First-principles data

formula & space group & case & functional & remark & defect–defect interaction energy (negative if attractive) [eV] \\
\hline
Zr$_{6}$Ni$_{2}$Si$_{5}$Ge & P1 & close pair & HSE06 & doubtful: it includes the strain energy of another functional's geometry & -0.019 \\
Na$_{7}$PbLi$_{8}$S$_{8}$ & C2/m & close pair & r²SCAN & - & -1.041 \\